First-principles data

When Se7Sn4TeZn4 (P3m1) is calculated with MS-PBEl, the electronic density of states near the Fermi level (within about 0.4 eV) is 0.236 states/eV per atom.

When BiInNi (F-43m) is calculated with DFT (LDA), the electronic density of states near the Fermi level (within about 0.4 eV) is 0.472 states/eV per atom.

We ran HISS on PbPt10Si (Pmmm) and found that its electronic density of states near the Fermi level (within about 0.4 eV) is 0.492 states/eV per atom.

When Zr(In) (site 2 of 2) in super-Cmcm InSb (1/12 substitution) is calculated with DFT (r2SCAN), the electronic density of states near the Fermi level (within about 0.4 eV) is 0.372 states/eV per atom.

When Li(Ag) in Ag2Al5Sr (Immm) (1/8 substitution) is calculated with DFT (r2SCAN), the electronic density of states near the Fermi level (within about 0.4 eV) is 0.275 states/eV per atom.

We ran r2SCAN-L on Co4Ni4AsP3 (I4mm) and found that its electronic density of states near the Fermi level (within about 0.4 eV) is 0.395 states/eV per atom.

We ran hybrid DFT (HSE06) on a neutral V-on-Si antisite in V6SiC3 (P21/m) (40-atom cell) and found that its electronic density of states near the Fermi level (within about 0.4 eV) is 0.404 states/eV per atom.

We ran BEEF-vdW on BiInPd4Sb2 (P1) and found that its electronic density of states near the Fermi level (within about 0.4 eV) is 0.444 states/eV per atom.